DFT results

At the DFT (r2SCAN) level, Co1 Fe1 Ge4 (space group I4/mcm) shows a PDOS(EF) of iron 3d orbitals per eV per atom of Fe of 0.84, a PDOS(EF) of cobalt 3d orbitals per eV per atom of Co of 0.66, a PDOS(EF) of germanium 4s orbitals per eV per atom of Ge of 0.037 and a PDOS(EF) of germanium 4p orbitals per eV per atom of Ge of 0.13.
At the DFT (r2SCAN) level, Al3 Rh1 Ti12 (space group P4/mmm) shows a PDOS(EF) of titanium 3d orbitals per eV per atom of Ti of 1.19, a PDOS(EF) of rhodium 4d orbitals per eV per atom of Rh of 0.50 and a PDOS(EF) of aluminum 3p orbitals per eV per atom of Al of 0.14.
At the DFT (r2SCAN) level, Au5 Ca4 Mg1 (space group P4/mmm) shows a PDOS(EF) of calcium 3d orbitals per eV per atom of Ca of 0.63 and a PDOS(EF) of gold 5d orbitals per eV per atom of Au of 0.048.
At the r2SCAN+U level, Ba3 Fe2 O9 Sn1 (space group P-3m1) shows a PDOS(EF) of barium 5d orbitals per eV per atom of Ba of 0.008, a PDOS(EF) of iron 3d orbitals per eV per atom of Fe of 0.081, a PDOS(EF) of tin 5s orbitals per eV per atom of Sn of 0.003, a PDOS(EF) of tin 5p orbitals per eV per atom of Sn of 0.009 and a PDOS(EF) of oxygen 2p orbitals per eV per atom of O of 0.27.